Computed values

| compound | space group | system | theory | remark | result | lab value |
|---|---|---|---|---|---|---|
| wurtzite BP | P63mc | electrons as charge carriers | r²SCAN with spin–orbit coupling | - | Seebeck coefficient α for a doping density of 1e+18/cm³ at 900 K -640 uV/K; Seebeck coefficient α for a doping density of 1e+19/cm³ at 900 K -445 uV/K; Seebeck coefficient α for a doping density of 1e+20/cm³ at 900 K -264 uV/K; Seebeck coefficient α for a doping density of 1e+21/cm³ at 900 K -123 uV/K | - |
| C3H5N9O3 | P21 | - | HSE | - | computed energy band gap 4.77 eV | - |
| Ba3La3AlGa2Si3 | C2 | - | HSEsol | - | computed energy band gap 0.00 eV | - |
| CaCo2AlSi2 | Cmcm | - | the RPA on the volume (on r²SCAN's orbitals) | - | V_0 (RPA) 15.16 Å^3/atom | - |
| LaAu5Si2 | Immm | - | r²SCAN | - | D(E_F) with spin-orbit interaction 0.32 per eV per atom | - |
| FeSi-type ZrSb | - | - | r²SCAN | - | incompressibility 110 GPa | - |
| Ba6Pt2P | C2/m | - | r²SCAN+rVV10 | - | wavelength of the reflectance dip 460 nm; dip reflectivity R_dip 18 % | - |
| wurtz-stannite Cu2ZnSiS4 | - | migration of the Cu vacancy, ion charge: 1, path: the easiest | HSE06 on a learned potential's paths | - | migration energy 0.88 eV | - |
| Mo2Cr | P-3m1 | - | r²SCAN | - | ε_2^inter(0.5 eV) 17; ε_2^inter(0.75 eV) 15; ε_2^inter(1 eV) 33; ε_2^inter(1.25 eV) 49; ε_2^inter(1.5 eV) 48; ε_2^inter(2 eV) 45 | - |
| Zr3TaC2N2 | R-3m | - | PET-OMat-S (machine-learned potential) | - | ΔH_f -1.34 eV atom⁻¹ | - |
| NiCu3Au2 | Cmmm | - | r²SCAN | - | CIE 1976 lightness 85; CIE a* 1; color parameter b* 7; chroma in the CIE L*a*b* colour space 7 | - |
| Ba6PI3Br2 | C2/m | - | r²SCAN+rVV10 | - | NN Ba–P separation 3.12 Å; NN Ba–Br separation 3.28 Å; NN Ba–I separation 3.49 Å | - |
| Mg4ScSe5(001) surface | I4/mmm | 13.7-Å-thick slab | SOGGA | - | density of electronic states g(E) within roughly 0.2 eV on either side of the Fermi level 0.275 states/eV per atom | - |
| tetragonal BaWO4 | - | +3.6% [110]/[001] shear strain | PBE0+SOC | - | computed energy band gap 7.15 eV | - |
| KBiCd2F8 | Pmmm | - | HSE | - | computed minimum direct band gap 5.86 eV; computed band gap including spin-orbit coupling 5.21 eV; computed min. direct gap (incl. SOC) 5.51 eV | - |
| melt-quenched amorphous Cu–Zr–Si (50 at.% Cu, 32 at.% Zr and 18 at.% Si) | - | - | r²SCAN | a learned potential made the glass | density ρ 7.052 g/cc; formation energy per atom -0.288 eV atom⁻¹ | - |
| Ca2Pt3ZnAl4 | P-4m2 | - | r²SCAN | - | Re ε_r at 633 nm wavelength -15; imaginary part of the dielectric function at 633 nm 15 | - |
| Cu2WO4 | P-1 | - | r²SCAN | - | elastic tensor component C11 190 GPa; elastic tensor component C12 56.7 GPa; elastic tensor component C13 65.9 GPa; elastic tensor component C22 70.0 GPa; elastic tensor component C23 40.5 GPa; elastic tensor component C33 106 GPa | - |
| Fe2Ru3IrSn2 | Pn-3m | - | r²SCAN | - | maximum local magnetic moment 3.41 μB; saturation magnetisation μ_0M_s 0.89 T; absolute DOS spin polarization at E_F 62 %; FM stabilisation energy against the most favourable competing order 187 meV per magnetic atom | - |
| La2SiO4Se | Pbcm | neutral vacant O site (Va_O), 8e site (0.23, 0.58, 0.03), under O-rich conditions | r²SCAN | - | E_form 5.95 eV | - |
| CuSeO4 | P21/m | - | r²SCAN | - | band-gap shift per unit pressure -56.4 meV/GPa; computed bandgap volume deformation potential α_V 3.06 eV; computed volume deformation potential of the minimum direct band gap 3.41 eV; fractional change in magnetic moment per fractional change in volume -0.03; bulk modulus under hydrostatic loading 54.3 GPa | - |
| glassy GeAsTe (atomic ratio Ge:As:Te = 20:50:30) | - | - | r²SCAN+rVV10 | a learned potential made the glass; this method failed its lab check; its conductivities tend to be low | harmonic (Allen-Feldman) thermal conductivity at 600 K 0.157 W/(m·K) | - |
| PbTiO3 | P2/c | - | r²SCAN | - | shear elastic modulus 25 GPa; modulus of elasticity 65 GPa | PbTiO3 (P4mm): Young's modulus 81 GPa (298 K) |
| BeSiAsP | Cc | Ni dopant on a Be site (Ni_Be) | r²SCAN with HSE06 band edges | - | trap level E_t − E_v (0/+) 0.23 eV; trap depth E_c − E_t (0/+) 1.48 eV; trap level E_t − E_v (-/0) 1.10 eV; trap depth E_c − E_t (-/0) 0.61 eV | - |